Computed values

Ba-Pt-Au-Zn compound BaPtAuZn₂ (space group #107); r2SCAN; quadrupole coupling size (Zn): 12.5 MHz; highest NQR line (Zn): 3.75 MHz
Sr-Pd-Al compound SrPd₂Al₃ (space group #63); r2SCAN; quadrupole coupling size (Pd): 101 MHz; highest NQR line (Pd): 29.5 MHz
NaIn₄I₅ (sodium indium iodide) (space group #87); r2SCAN+rVV10; quadrupole coupling size (In): 15.6 MHz; highest NQR line (In): 2.50 MHz
Al2Se2IBr (space group Cm); r2SCAN+rVV10; quadrupole coupling size (Br): 239 MHz; highest NQR line (Br): 120 MHz
CaPd2PtB (space group P4/mmm); r2SCAN; quadrupole coupling size (Pd): 94.6 MHz; highest NQR line (Pd): 26.2 MHz; field gradient Vzz (B): -0.68 ×10²¹ V/m²; field gradient's asymmetry (B): 0.00; quadrupole coupling size (B): 0.669 MHz; highest NQR line (B): 0.335 MHz
Ba2SrB6O12 (space group R-3c); r2SCAN; quadrupole coupling size (Sr): 68.2 MHz; highest NQR line (Sr): 11.4 MHz; field gradient Vzz (B): 2.56 ×10²¹ V/m²; field gradient's asymmetry (B): 0.64; quadrupole coupling size (B): 2.51 MHz; highest NQR line (B): 1.34 MHz
Dion–Jacobson layered perovskite CsBa₂Ta₃O₁₀; r2SCAN; quadrupole coupling size (Ba): 16.3 MHz; highest NQR line (Ba): 8.15 MHz
Cs₂RbHg₂Br₇ (cesium rubidium mercury bromide) (space group #139); r2SCAN+rVV10; quadrupole coupling size (Rb): 1.61 MHz; highest NQR line (Rb): 0.805 MHz
Cs2NiCrSe4 (space group C2/c); r2SCAN+rVV10; quadrupole coupling size (Ni): 37.7 MHz; highest NQR line (Ni): 18.9 MHz; field gradient Vzz (Cr): -4.51 ×10²¹ V/m²; field gradient's asymmetry (Cr): 0.34; quadrupole coupling size (Cr): 16.4 MHz; highest NQR line (Cr): 8.34 MHz
Cu₂TaSe₄ (copper tantalum selenide) (space group #111); r2SCAN+rVV10; quadrupole coupling size (Ta): 1108 MHz; highest NQR line (Ta): 237 MHz; field gradient Vzz (Se): -12.3 ×10²¹ V/m²; field gradient's asymmetry (Se): 0.17
Rb₄La₃BiS₈ (rubidium lanthanum bismuth sulfide) (space group #166); r2SCAN+rVV10; quadrupole coupling size (Bi): 49.3 MHz; highest NQR line (Bi): 8.21 MHz
C₆H₇NS (space group #7); r2SCAN+rVV10; quadrupole coupling size (S): 33.4 MHz; highest NQR line (S): 16.8 MHz
Mn-Ni-Al compound MnNi₈Al₂ (space group #12); r2SCAN; quadrupole coupling size (Al): 2.24 MHz; highest NQR line (Al): 0.612 MHz
Ca₂HfPt₇P₃ (calcium hafnium platinum phosphide) (space group #119); r2SCAN; quadrupole coupling size (Hf): 152 MHz; highest NQR line (Hf): 32.5 MHz
Ca-Mg-Rh compound CaMg₂Rh (space group #62); r2SCAN; quadrupole coupling size (Mg): 9.72 MHz; highest NQR line (Mg): 2.67 MHz; field gradient Vzz (Rh): 3.79 ×10²¹ V/m²; field gradient's asymmetry (Rh): 0.44
SrTa₂O₆ (strontium tantalum oxide) (space group #12); r2SCAN; quadrupole coupling size (Ta): 1134 MHz; highest NQR line (Ta): 239 MHz
Cu(NH₃)₂Br (space group #15); r2SCAN+rVV10; quadrupole coupling size (N): 2.14 MHz; highest NQR line (N): 1.67 MHz; field gradient Vzz (Br): 3.71 ×10²¹ V/m²; field gradient's asymmetry (Br): 0.94; quadrupole coupling size (Br): 27.7 MHz; highest NQR line (Br): 15.7 MHz
Ti-Au-Zn compound TiAuZn₄ (space group #191); r2SCAN; quadrupole coupling size (Zn): 14.4 MHz; highest NQR line (Zn): 4.31 MHz
C₁₅H₁₅ClF₃NO₃S (space group #2); r2SCAN+rVV10; quadrupole coupling size (S): 27.9 MHz; highest NQR line (S): 14.7 MHz; field gradient Vzz (Cl): 35.6 ×10²¹ V/m²; field gradient's asymmetry (Cl): 0.10; quadrupole coupling size (Cl): 70.2 MHz; highest NQR line (Cl): 35.2 MHz
La₂CuSb₄ (lanthanum copper antimonide) (space group #115); r2SCAN+rVV10; quadrupole coupling size (Cu): 4.20 MHz; highest NQR line (Cu): 2.10 MHz
Sc₂Ti₂Sn₂O (scandium titanium tin oxide) (space group #139); r2SCAN; quadrupole coupling size (O): 0.512 MHz; highest NQR line (O): 0.136 MHz
CaMn(PO4)2 (space group P-3); r2SCAN+U; quadrupole coupling size (Mn): 10.7 MHz; highest NQR line (Mn): 3.20 MHz; field gradient Vzz (P): -2.96 ×10²¹ V/m²; field gradient's asymmetry (P): 0.00
BaMoF7 (space group P21/m); r2SCAN+U; quadrupole coupling size (Mo): 11.1 MHz; highest NQR line (Mo): 3.31 MHz
Mg₃Ru₃Ge₂Si (space group #189); r2SCAN; quadrupole coupling size (Ru): 57.7 MHz; highest NQR line (Ru): 17.3 MHz; field gradient Vzz (Ge): 17.7 ×10²¹ V/m²; field gradient's asymmetry (Ge): 0.00; quadrupole coupling size (Ge): 84.1 MHz; highest NQR line (Ge): 14.0 MHz
Sr₃Fe₂O₆ (strontium iron oxide) (space group #167); r2SCAN+U; quadrupole coupling size (O): 1.67 MHz; highest NQR line (O): 0.455 MHz
MgZnMnF6 (space group P-31c); r2SCAN+U; quadrupole coupling size (Zn): 4.67 MHz; highest NQR line (Zn): 1.40 MHz; field gradient Vzz (Mn): 0.27 ×10²¹ V/m²; field gradient's asymmetry (Mn): 0.00; quadrupole coupling size (Mn): 2.15 MHz; highest NQR line (Mn): 0.645 MHz
Ti2NiIr2CuGa2 (space group P-4m2); r2SCAN; quadrupole coupling size (Ni): 0.658 MHz; highest NQR line (Ni): 0.334 MHz; field gradient Vzz (Cu): -0.12 ×10²¹ V/m²; field gradient's asymmetry (Cu): 0.14; quadrupole coupling size (Cu): 0.631 MHz; highest NQR line (Cu): 0.316 MHz
Ba2Mg(OH)6 (space group P21/c); r2SCAN; quadrupole coupling size (Mg): 4.67 MHz; highest NQR line (Mg): 1.32 MHz
La-Zn-Al compound LaZnAl (space group #62); r2SCAN; quadrupole coupling size (Zn): 6.34 MHz; highest NQR line (Zn): 1.82 MHz; field gradient Vzz (Al): 0.71 ×10²¹ V/m²; field gradient's asymmetry (Al): 0.23; quadrupole coupling size (Al): 2.52 MHz; highest NQR line (Al): 0.748 MHz
Sc2Ru2In (space group Immm); r2SCAN; quadrupole coupling size (Ru): 24.1 MHz; highest NQR line (Ru): 7.21 MHz; field gradient Vzz (In): 24.8 ×10²¹ V/m²; field gradient's asymmetry (In): 0.60; quadrupole coupling size (In): 463 MHz; highest NQR line (In): 74.9 MHz
CsRb2ThI8 (space group P2/m); r2SCAN+rVV10; quadrupole coupling size (Rb): 8.35 MHz; highest NQR line (Rb): 4.37 MHz; field gradient Vzz (Th): -8.91 ×10²¹ V/m²; field gradient's asymmetry (Th): 0.69; quadrupole coupling size (Th): 670 MHz; highest NQR line (Th): 186 MHz
Ti-Ta-W compound TiTaW₆ (space group #123); r2SCAN; quadrupole coupling size (Ta): 85.1 MHz; highest NQR line (Ta): 18.2 MHz